r2SCAN+rVV10 run on rubidium sodium lithium bromide RbNaLiBr3 [C2/m] finished: energy separation between the two highest valence bands = 0.00 eV
HSE06 run on C8H13NO3S [P21] finished: calculated band gap Eg = 5.2 eV
HSE06 run on K2FeF5 [Pnma] finished: ion-clamped dielectric constant = 2.15, index of refraction (n) = 1.47, birefringence = 0.013, below-gap reflectance = 0.036, electronic polarizability = 7.90 Å³ per formula unit
HSE06 run on barium carbonate (BaCO3) [Pmmn], O_i (remark: further charges may be stable) finished: acceptor ionization energy (-1/0) = 2.22 eV, (-1/0) level's depth below the conduction band minimum = 4.25 eV, (-2/-1) level relative to the valence band maximum = 2.23 eV, (-2/-1) level's depth below the conduction band minimum = 4.24 eV
r2SCAN run on silver copper fluoride AgCu2F8 [I222] finished: net magnetic moment μ = 0.1 Bohr magnetons per atom
PBEsol run on intermetallic NbAl2 [P6/mmm] finished: atomic volume = 16 A^3/atom
r2SCAN run on intermetallic CrMnAl4 [P4/mmm] finished: atomic volume = 14 A^3/atom
r2SCAN run on Hf5BN4 [I4/m] finished: orbital-resolved DOS at EF for Hf 5d (eV⁻¹ per Hf atom) = 0.34, orbital-resolved DOS at EF for B 2p (eV⁻¹ per B atom) = 0.14, orbital-resolved DOS at EF for N 2p (eV⁻¹ per N atom) = 0.089
r2SCAN+U+rVV10 run on C4H8MnN2O6 [C2/c] finished: largest sphere-integrated spin magnetic moment = 4.28 μ_B, mean spin-splitting energy over the uppermost 1 eV of the occupied bands = 0.006 eV, average spin splitting within 1 eV above the conduction band minimum = 0.021 eV, energy change from the most favourable altermagnetic order to the most favourable competing order = 0.9 meV per magnetic atom
r2SCAN with HSE06 band edges run on 6H-perovskite MgBa3Sb2O9, V_Mg, in the growth that favours it most finished: ΔHf (EF = E_VBM + Eg/2) = 1.37 eV
r2SCAN+rVV10 run on RbGeAs [R3m] finished: E above hull = 58 meV per atom, E_coh = 3.03 eV per atom, crystallographic density Dx = 4.53 g/cm^3
HSE06 run on Cu2ZnGeS2Te2 [Fmm2], neutral Zn-on-Te antisite, 32-atom cell finished: D(E) averaged from about 0.4 eV below to about 0.4 eV above EF = 0.050 states/eV per atom
r2SCAN run on niobium nickel germanide Nb9Ni4Ge [I4/mcm], (101) surface, top layer half a plane of Ni, then half a plane of Nb and Ni and, on the other side, top layer half a plane of Nb, then half a plane of Ni, 2 Nb, Ni, Nb, Nb, NbGe, Nb, Nb, Ni, 2 Nb, 2 Ni, 2 Nb and Ni finished: γ_avg = 2.53 J/m², mean direction-averaged surface stress (tensile positive) = 2.3 N/m
revPBE+D3 run on L10 HgPt finished: formation enthalpy = 0.0 eV per atom
r2SCAN run on potassium thallium iridium oxide K2Tl2IrO6 [C2/m] finished: formation enthalpy = -1.1 eV per atom
r2SCAN + SOC run on lead hafnium sulfide PbHfS3 [Pnma] finished: undoped electrical conductivity over relaxation time along the a axis at 900 K = 0.00052 ×10¹⁸ per Ω m s, intrinsic electrical conductivity in the b direction divided by the relaxation time at 900 K = 0.00074 ×10¹⁸ per Ω m s, intrinsic σ/τ along c at 900 K = 5.5e-05 ×10¹⁸ per Ω m s
r2SCAN run on Ba2NiRhZn6 [R-3m] finished: lightness (L*) = 74, a* (CIELAB colour) = 2, CIELAB b* = 4, chroma in the CIE L*a*b* colour space = 4
r2SCAN run on rubidium lead magnesium fluoride Rb3PbMg2F9 [P-3m1] finished: formation enthalpy = -3.2 eV per atom
r2SCAN+rVV10 run on gallium aluminum antimonide GaAlSb2 [P-4m2] finished: specific heat at constant volume at 298 K = 0.273 J/(g K)
HSE06 run on LiAgNb2O6 [R3] finished: formation enthalpy = -2.3 eV per atom
r2SCAN run on Na2Cu2Si4O11 [P-1], at 300 K finished: wavenumber below which vibrational modes carry 50% of the heat current = 64 cm⁻¹, wavenumber below which vibrational modes carry 90% of the heat current = 293 cm⁻¹
r2SCAN run on intermetallic Sr8Ga2Sn [C2/m] finished: fractional change in magnetic moment per fractional change in volume = 0.60, modulus of hydrostatic compression = 18.6 GPa
r2SCAN+U run on SnVO4 [Cmmm] finished: ΔG_OH* = 0.35 eV, OER overpotential = 1.22 V, reaction Gibbs energy ΔG of the OH-to-O step = 0.98 eV
BEEF-vdW run on sodium rhodium sulfide NaRhS2 [R3m] finished: formation enthalpy = -0.8 eV per atom
r2SCAN run on AgSbGa2S5, sheet, +1% biaxial strain in its plane (remark: doubtful: the k-mesh, or the interpolation on it, may be too coarse) finished: work function φ = 3.9 eV
r2SCAN run on intermetallic YNiCu4 [P-6m2] (remark: metallic, and in good metals electrons carry most of the heat) finished: bulk-to-shear modulus ratio = 2.43, longitudinal speed of sound = 5.12 km s⁻¹, shear sound velocity = 2.64 km s⁻¹, mean sound velocity vm = 2.95 km s⁻¹, Debye temperature (ΘD) = 363 K, minimum lattice thermal conductivity = 0.99 W/m·K
r2SCAN+rVV10 run on C3H7N2NaO5 [P2_12_12_1] finished: principal EFG component Vzz at the Na site = -0.80 ×10²¹ V/m², electric field gradient asymmetry η at the sodium nucleus = 0.46, Na quadrupolar coupling constant CQ (absolute value) = 2.01 MHz, max. NQR freq. (Na) = 1.04 MHz
r2SCAN+rVV10 run on non-crystalline (In2O3)0.515(GeO2)0.288(ZnO)0.197 (remark: a learned potential made the glass) finished: mass density ρm = 6.34 g/cm^3
r2SCAN run on potassium lanthanum rhenium oxide K2LaReO6 [Fm-3m] finished: K 3p electron count per atom (filled states) = 6.0, occupied K 3p band centre relative to the VBM = -12.03 eV, La 5d electron count per atom (filled states) = 1.2, occupied La 5d band centre relative to the VBM = -2.48 eV, La 4f electron count per atom (filled states) = 0.2, occupied La 4f band centre relative to the VBM = -1.53 eV
r2SCAN+D3(BJ) run on ThNAt [P4/nmm], sheet, 3 layers finished: surface ionization energy = 5.8 eV
r2SCAN+U shifted to the HSE06 gap run on CrCaSi2O6 [C2/c] finished: energy at which direct absorption first reaches 1 per micrometre = 3.12 eV, calculated blueshift of the absorption onset from the bandgap = 0.03 eV, energy at which direct absorption first reaches 10 per micrometre = 7.13 eV, α_dir(589 nm) = 0.00 per μm, ideal solar cell efficiency η (thickness L = 0.5 μm, direct absorption) = 2.0 %
r2SCAN run on scandium platinum aluminum silicide ScPtAlSi [C2/m] finished: lightness (L*) = 77, a* (CIELAB colour) = 3, CIELAB b* = 1, chroma in the CIE L*a*b* colour space = 3